AuAgK2Se2 (Amm2); MACE-MPA-0 (machine-learned potential); volume of the unit cell: 346.2 Å³; number of formula units Z: 2; volume per atom: 28.85 Å³
tetragonal zircon bismuth vanadium tetraoxide (I4_1/amd); r²SCAN; unit cell volume (24 atoms): 343.4 Å³
B3PSb2 (P3m1); GGA-PBEsol; volume of the conventional unit cell (6 atoms): 94.09 Å³
CuY2Ca (P4/mmm); PET-OMAD-S (machine-learned potential); volume of the conventional unit cell (Z = 1): 109.6 Å³